LaZnSb in P3m1, trigonal / r²SCAN+rVV10 / wavelength at the reflectance minimum: 450 nm / reflectivity at the dip: 41 %
Fe₃Co₄ in R3̄m, rhombohedral / r²SCAN / wavelength at the reflectance minimum: 520 nm / reflectivity at the dip: 52 %
YPd₂Bi in Pmmn, orthorhombic / r²SCAN / wavelength at the reflectance minimum: 400 nm / reflectivity at the dip: 39 %
AgSe₃ in I4/mmm, tetragonal / r²SCAN / wavelength at the reflectance minimum: 490 nm / reflectivity at the dip: 72 %
Ag₃GeSe₂S₂ in C2, monoclinic / r²SCAN / wavelength at the reflectance minimum: 440 nm / reflectivity at the dip: 18 %
Li₅Hg₄Pb in P4/mmm, tetragonal / r²SCAN / wavelength at the reflectance minimum: 540 nm / reflectivity at the dip: 77 %
Ti6NbIr5 in Immm / r²SCAN / wavelength at the reflectance minimum: 400 nm / reflectivity at the dip: 50 %
Y₂PdZn₄Ga₃ in P4̄m2, tetragonal / r²SCAN / wavelength at the reflectance minimum: 410 nm / reflectivity at the dip: 46 %
ordered La₃SiTe₁.₅S₀.₅ in C2/m, monoclinic / r²SCAN+rVV10 / wavelength at the reflectance minimum: 620 nm / reflectivity at the dip: 28 %
Sc₃RhIn₃Sn₂ in P6̄2m, hexagonal / r²SCAN / wavelength at the reflectance minimum: 600 nm / reflectivity at the dip: 44 %
Ba₂Zn₂I in R3̄m, rhombohedral / r²SCAN+rVV10 / wavelength at the reflectance minimum: 440 nm / reflectivity at the dip: 19 %
HfMnCo₄ in F4̄3m, cubic / r²SCAN / wavelength at the reflectance minimum: 480 nm / reflectivity at the dip: 53 %